DFT results

Q: What does PET-MAD-S 1.6 (machine-learned potential) give for SrZn (Pnma)?
A: The unit cell volume is 249.6 Å³ and the number of formula units Z is 4.

Task: estimate the HSE03+SOC result for CaP2Pd2 (P4/mmm, No. 123).
Answer: unit cell volume 84.25 Å³ and number of formula units Z 1

Task: estimate the r2SCAN result for SrZn12 (I4/mmm).
Answer: cell volume (Z = 2) 412.6 Å³

Q: What does MACE-MPA-0 (machine-learned potential) give for CoFe3MnNi3 (I4mm, No. 107)?
A: The unit cell volume is 368.0 Å³, the number of formula units Z is 4 and the volume per atom is 11.50 Å³.

Task: estimate the PBE result for Br3Cl3PtRb2 (R3m, No. 160).
Answer: volume of the unit cell (hexagonal axes) 873.6 Å³ and number of formula units Z 3

Task: estimate the r2SCAN+rVV10 result for ClIn (P4/nmm, No. 129).
Answer: cell volume (Z = 2) 113.7 Å³

Q: What does PBE give for HfNb3O4S4 (Cmmm, No. 65)?
A: The unit cell volume is 382.7 Å³ and the number of formula units Z is 2.

Task: estimate the MACE-MPA-0 (machine-learned potential) result for Cu2AlGaSSe3 (P1).
Answer: unit cell volume 172.5 Å³ and number of atoms in the cell 8

Q: What does PBE give for CdHgTe2 (P3m1, No. 156)?
A: The volume of the unit cell is 146.7 Å³ and the number of formula units Z is 1.

Q: What does PET-OMat-S+D3(BJ) (machine-learned potential) give for MgAgAs-type GePtTi?
A: The unit cell volume (Z = 4) is 208.2 Å³.

Task: estimate the MS2 result for KNbS2 (P-6m2, No. 187).
Answer: unit cell volume (4 atoms) 80.19 Å³

Q: What does PET-MAD-S 1.6 (machine-learned potential) give for LaSiZn (I41md, No. 109)?
A: The volume of the conventional unit cell is 271.0 Å³ and the number of formula units Z is 4.

Q: What does r2SCAN give for SrAu3Al3 (Pmmn)?
A: The volume of the conventional unit cell (14 atoms) is 275.2 Å³.

Q: What does r2SCAN+D4 give for BiAsO3 (Pna21)?
A: The unit cell volume (20 atoms) is 306.6 Å³.

Task: estimate the PBEsol result for zinc-blende CdTe (F-43m).
Answer: volume of the conventional unit cell (8 atoms) 274.2 Å³

Task: estimate the r2SCAN result for Mo5Nb2TaW (Cm, No. 8).
Answer: volume of the unit cell 294.3 Å³, number of atoms in the cell 18 and volume per atom 16.35 Å³